DFT (r2SCAN) gives SnAgEr [P63mc, No. 186] a DOS at EF with SOC of 0.12 per eV per atom.

DFT (r2SCAN) gives SrPdPt2Ge2 [P-3m1] a DOS at EF with SOC of 0.43 per eV per atom.

DFT (r2SCAN) gives PtPd2Ni6 [P42/mnm, No. 136] a DOS at EF with SOC of 0.88 per eV per atom.

DFT (r2SCAN) predicts that D022 Ni3W has a DOS at EF with SOC of 0.65 per eV per atom and a cohesive energy with SOC of 5.36 eV atom⁻¹.